Calculated properties

monoclinic LiFe(SeO₄)₂ in C2/m; r²SCAN+U; elastic tensor component C46: 12.4 GPa
tetragonal KIBr₄ in I4/mcm; r²SCAN+rVV10; avg. Bader vol. (K): 20.8 Å³; avg. Bader vol. (I): 30.1 Å³; avg. Bader vol. (Br): 38.2 Å³